DFT results

Task: estimate the r2SCAN+rVV10 result for Ba₂Cu₂PaSe₅ (C2/m).
Answer: electron effective mass 0.66 electron masses

Task: estimate the r2SCAN+rVV10 result for tetragonal barium dioxide.
Answer: largest acousto-optic figure of merit for longitudinal sound 12.10 10⁻¹⁵ s³/kg, largest Brillouin figure n⁷p²/ρv 165.4 10⁻⁹ m² s/kg, change of the mean refractive index with pressure 4.56 10⁻³ per GPa and largest stress-optic coefficient 11.19 per TPa

Task: estimate the HSE06 hybrid DFT result for Na₂YScTe₄ (P2/m).
Answer: calculated least direct gap 1.59 eV, calculated band gap with spin-orbit coupling 1.28 eV and calculated least direct gap with spin-orbit coupling 1.28 eV

Q: What does r2SCAN+rVV10 give for Sn-119 Moessbauer spectrometry of La₅Sn₂Se₂ (Cmce)?
A: The isomer shift against CaSnO3 or SnO2 (Sn) is 1.88 mm/s, the quadrupole splitting (Sn) is -1.11 mm/s, the field gradient Vzz (Sn) is 13.1 ×10²¹ V/m² and the field gradient's asymmetry (Sn) is 0.38.

Task: estimate the r2SCAN+U result for Ag₂Ni₃F₈ (C2/m).
Answer: bulk modulus 67 GPa

Q: What does r2SCAN meta-GGA give for KCuF₆ (C2/m)?
A: The quadrupole coupling size (Cu) is 0.853 MHz and the highest NQR line (Cu) is 0.461 MHz.

Q: What does r2SCAN shifted to the HSE06 gap+SOC give for Na₃BaSr₂BiSb₂ (Amm2)?
A: The calculated onset above band gap is 0.27 eV, the onset of direct absorption at 10 per μm is 1.92 eV, the direct absorption at 589 nm is 17 per μm and the efficiency of an ideal solar cell 0.5 μm thick by direct absorption is 25.1 %.

Q: What does r2SCAN+SOC give for Cu₂CdSnTeSe₃ (Cm) (remark: The undoped crystal's own electrons and holes change the coefficient by 10 μV/K or more up to 10¹⁹ per cm³ at 300 K, up to 10²⁰ at 600 K and up to 10²⁰ at 900 K, and the second set's often at heavier doping and lower temperature too. Those values, of which some even have their sign reversed, hang on the gap, and on giving electrons and holes the same relaxation time. r2SCAN usually makes a gap too narrow. HSE06 gives these bands a gap of 0.53 eV)?
A: The undoped Seebeck coefficient (300 K) is -72 μV/K, the undoped Seebeck coefficient (600 K) is -77 μV/K and the undoped Seebeck coefficient (900 K) is -71 μV/K.